Computed values

r2SCAN meta-GGA run on Ga2FeTi6 (P-62m, #189) finished: net magnetic moment = 1.25 μB per formula unit
r2SCAN meta-GGA run on HoKRb2F6 (Fm-3m, #225) (remark: 4f moments left out) finished: net magnetic moment = 0.00 μB/formula unit
r2SCAN meta-GGA run on Ge2OsS2 (P2_1/c, #14) finished: magnetic moment = 0.00 μB per formula unit
r2SCAN meta-GGA run on Y3Pt5Al4Si2 (Immm) finished: magnetic moment per formula unit = 0.00 μB
r2SCANh run on W24N47Cl (P1, #1) finished: net magnetic moment per f.u. = 0.00 μB
r2SCAN meta-GGA run on Co4GeSn (P-6m2, #187) (remark: another spin order may be lower) finished: total magnetic moment = 4.49 μB per formula unit
DFT (PBEsol) run on VScLa2O6 (P4/mmm, #123) (remark: another spin order may be lower) finished: net moment per formula unit = 1.90 μB
DFT (PBEsol) run on Cu2IrFe (P4mm, #99) (remark: not the ground state) finished: total spin moment per formula unit = 0.65 μB